Computed values

SrPd$_2$Sn$_2$ (I4/mmm, #139) by PET-OMAD-S (machine-learned potential) => unit cell volume 233.4 Å³, number of formula units Z 2